Simulation summary

Compound	Symmetry	System	Theory	B0 [GPa]	expt.
YPdPt6Al4	I-4m2	-	r2SCAN meta-GGA	186	-
orthorhombic CsPbBr3	-	-	revPBE+D3	17	bulk modulus = 15.5 GPa
SrWO4	P21/c	-	r2SCAN meta-GGA	54	SrWO4 (I41/a): bulk modulus = 64 GPa
NbV2W	Fm-3m	-	r2SCAN meta-GGA	218	-
LiLa2FeO6	R-3	-	r2SCAN+U	128	-
BaSrO2	P4/mmm	-	PBEsol+D3	87	-
K2Zn(SeO4)2·6H2O	P21/c	-	r2SCAN meta-GGA	27	-
MgB2Se4	I4/m	fixed MgB2S4 cell	SevenNet-l3i5 (machine-learned potential)	71	-